compound	space group	functional	result
Fe2 Rh1 Ru1 Si4 Sr2	C222, #21	r2SCAN+rVV10	volume of the unit cell (Z = 2) 345.7 Å³
Cd1 Pd1 Y1	P$\bar{6}$2m, #189	DFT (PBEsol)	volume of the unit cell (9 atoms) 188.1 Å³
YC	Cmcm	SOGGA11	volume of the unit cell (8 atoms) 132.1 Å³
O4 Ru1	C2/c, #15	r2SCAN+D3(BJ)	volume of the unit cell (Z = 4) 291.0 Å³; volume per atom 14.55 Å³
tetragonal LaOF	P4/nmm	DFT (PBEsol)	volume of the unit cell 94.32 Å³; number of atoms in the cell 6
Mo1 Se1 Te1	P6$_3$mc, #186	rev-vdW-DF2	volume of the unit cell 136.6 Å³; number of atoms in the cell 6; volume per atom 22.76 Å³
SrAgIn	Imm2	HSE06 hybrid DFT	volume of the unit cell (Z = 4) 337.3 Å³
SiAs2	Pnnm	r2SCAN+rVV10	volume of the unit cell (6 atoms) 113.2 Å³; volume per atom 18.86 Å³
In1 P1 Ti2	P6$_3$/mmc, #194	r2SCAN meta-GGA	volume of the unit cell 144.9 Å³; number of atoms in the cell 8
perovskite PbRuO$_3$	Pnma, #62	r2SCAN meta-GGA	volume of the unit cell 247.6 Å³; number of atoms in the cell 20
defect chalcopyrite CdIn$_2$Te$_4$	-	HSEsol	volume of the unit cell 484.5 Å³; number of formula units Z 2; volume per atom 34.61 Å³
C2 Ca1 Ni2 Sr1	Fmmm, #69	PET-OMat-S (machine-learned potential)	volume of the unit cell 820.6 Å³; number of atoms in the cell 48
Al1 In1 N1 Sb1	P3m1, #156	PBE+D3(BJ)	volume of the unit cell 86.75 Å³; number of atoms in the cell 4
Li3 S2 Sb1 Se2	Fmm2, #42	DFT-LDA	volume of the unit cell (32 atoms) 706.1 Å³
Ag1 F5 K2	C2/c, #15	r2SCAN meta-GGA	volume of the unit cell (32 atoms) 565.1 Å³; volume per atom 17.66 Å³
N1 Zr4	Pm$\bar{3}$m, #221	PET-OMAD-S (machine-learned potential)	volume of the unit cell 91.93 Å³; number of atoms in the cell 5; volume per atom 18.39 Å³